Simulation summary

- FeO6Sr2U (space group #14): r2SCAN+U mass that the first step gives off as O2 4.2 %